Computed values

When orthorhombic hafnium rhodium phosphide (Hf2Rh5P) (Pbam, No. 55) is calculated with DFT (r2SCAN), the reflectivity for light of wavelength 450 nm is 52 %, the reflectivity for light of wavelength 550 nm is 52 %, the reflectivity for light of wavelength 633 nm is 53 % and the reflectivity for light of wavelength 650 nm is 53 %.
When tetragonal NbCuAl intermetallic (I4mm, No. 107) is calculated with DFT (r2SCAN), the density of states at the Fermi energy is 0.42 per eV per atom.
When monoclinic barium palladium gold silicide (Ba2Pd6AuSi) (C2/m, No. 12) is calculated with DFT (r2SCAN), the Im ε_inter at ħω = 3 eV is 11 and the Im ε_inter at ħω = 5 eV is 4.7.
We ran r²SCAN0 on cubic potassium manganese trifluoride (remark: in its own antiferromagnetic order) and found that its magnetic moment is 0.00 μB/atom.